Computed values

According to DFT-PBE, tetragonal SrC2 (I4/mmm) has a cell volume of 115.4 Å³ and a number of atoms in the cell of 6.
According to PET-OMAD-S (machine-learned potential), V (Pm$\bar{3}$n) has a cell volume of 104.9 Å³, a number of atoms in the cell of 8 and a volume per atom of 13.11 Å³.
At the WC level, WC-type WN shows a cell volume (Z = 1) of 20.31 Å³.
According to DFT-r2SCAN, MoOs (Pm$\bar{3}$m) has a cell volume of 30.02 Å³ and a number of formula units Z of 1.
At the DFT (LDA) level, ThSi$_2$ (I4$_1$/amd) shows a cell volume (Z = 4) of 237.5 Å³.
At the r2SCAN+U level, MnSi$_2$B$_2$O$_8$ (P321) shows a cell volume of 131.0 Å³ and a number of atoms in the cell of 13.
According to DFT-PBEsol, FeSb$_2$O$_6$ (P4$_2$/mnm) has a cell volume (18 atoms) of 208.2 Å³.
At the DFT-PBE level, Ta$_2$VSi$_6$ (C222) shows a cell volume (18 atoms) of 254.9 Å³.